## CaNi$_3$Al$_2$ [Cmmm, orthorhombic]
DFT (r2SCAN) results
unit cell volume: 179.2 Å³
number of formula units Z: 2

## CaGaIn [P6$_3$/mmc, hexagonal]
DFT (PBEsol) results
unit cell volume: 280.8 Å³
number of formula units Z: 4
volume per atom: 23.40 Å³

## PbAl2O4 [P63]
DFT (PBE) results
unit cell volume (14 atoms): 218.7 Å³
volume per atom: 15.62 Å³

## TiRu$_2$IrO$_8$ [Cmm2, orthorhombic]
PET-OMat-S (machine-learned potential) results
unit cell volume: 259.0 Å³
number of atoms in the cell: 24

## Co2PtPdNi4 [Pmm2]
MACE-MPA-0 (machine-learned potential) results
unit cell volume (Z = 1): 97.99 Å³

## BaRh$_2$Cu [R3m, rhombohedral]
DFT (r2SCAN) results
unit cell volume (hexagonal axes, Z = 3): 270.6 Å³
volume per atom: 22.55 Å³

## CaSc$_2$SnO$_6$ [R3, rhombohedral]
MACE-MPA-0 (machine-learned potential) results
unit cell volume (hexagonal axes, Z = 3): 385.8 Å³

## InGa2Al3N6 [Pm]
DFT (LDA) results
unit cell volume (Z = 1): 135.4 Å³
volume per atom: 11.28 Å³

## SrCaCl$_4$ [P4/mmm, tetragonal]
DFT (r2SCAN) results
unit cell volume (6 atoms): 160.7 Å³

## WPb$_2$ [P6$_2$22, hexagonal]
PET-MAD-S 1.6 (machine-learned potential) results
unit cell volume (Z = 3): 199.6 Å³

## Cu2NiPt [P4/mmm]
DFT (PBEsol) results
unit cell volume (Z = 1): 48.34 Å³

## Sn2CO2 [I-4m2]
revPBE+D3(BJ) results
unit cell volume (Z = 2): 145.9 Å³
volume per atom: 14.59 Å³

## RuCoNi2Al5 [Pmm2]
SevenNet-0 (machine-learned potential) results
unit cell volume (Z = 1): 133.2 Å³

## alpha-CdSO4 [Pmn21]
r2SCAN+rVV10 results
unit cell volume: 143.8 Å³
number of formula units Z: 2
volume per atom: 11.98 Å³

## Ag2ZnSiO4 [Pc]
r2SCAN+rVV10 results
unit cell volume (16 atoms): 205.0 Å³

## Sn$_2$SSe [Pmc2$_1$, orthorhombic]
r2SCAN+rVV10 results
unit cell volume (8 atoms): 208.8 Å³